First-principles data

Al1 Rb1 Te2 (space group C2/c, monoclinic) by r2SCAN => calculated E$_{gap}$ 2.36 eV
Ga3AlAs2Sb2 (space group Pmm2), -0.8% biaxial strain in the (100) plane by TPSSh => calculated E$_{gap}$ 0.81 eV
Ba2GeO4 (space group P21/c) by HSE06 => calculated E$_{gap}$ 5.17 eV
Mg2ZnO3 (space group Cc) by DD-r2SCANH => calculated E$_{gap}$ 5.80 eV
MgSnF6 (space group R-3) by HSE06 => calculated E$_{gap}$ 7.80 eV
Lu1 Ni1 O3 Rb1 (space group Cmcm, orthorhombic) by HSE06 => calculated E$_{gap}$ 3.46 eV
Mg1 Se4 Si1 Tl2 (space group I$\bar{4}$2m, tetragonal), under biaxial strain of +2% in the (001) plane, other dimensions fixed by CAM-B3LYP => calculated E$_{gap}$ 3.55 eV
Cu1 Li1 O12 P4 (space group Cc, monoclinic) by r2SCAN => calculated E$_{gap}$ 0.97 eV
Bi1 Br1 Sb1 Se1 (space group R$\bar{3}$m, rhombohedral) by r2SCAN (remark: without spin-orbit coupling) => calculated E$_{gap}$ 0.42 eV
Ba1 F8 In2 (space group C2/m, monoclinic) by HSE06 => calculated E$_{gap}$ 6.13 eV
BaMo2O4(PO4)2 (space group P21/c) by GW (G0W0@r2SCAN) => calculated E$_{gap}$ 5.60 eV
Co8RhSe8 (space group Fm-3m) by r2SCAN => calculated E$_{gap}$ 0.00 eV
Cr1 Ni1 O6 Te1 (space group P$\bar{3}$1c, trigonal) by HSE06 => calculated E$_{gap}$ 1.55 eV
C$_{16}$H$_{10}$Br$_{2}$F$_{4}$N$_{2}$ (space group P$\bar{1}$, triclinic) by HSE06 => calculated E$_{gap}$ 3.80 eV
Ca2 S3 Sn1 (space group P$\bar{3}$m1, trigonal) by PBEsol => calculated E$_{gap}$ 1.53 eV
ordered GaTe$_{0.25}$Se$_{0.75}$ (space group P6$_{3}$mc, hexagonal), ε_[1$\bar{1}$00] = +1%, uniaxial by LDA => calculated E$_{gap}$ 0.30 eV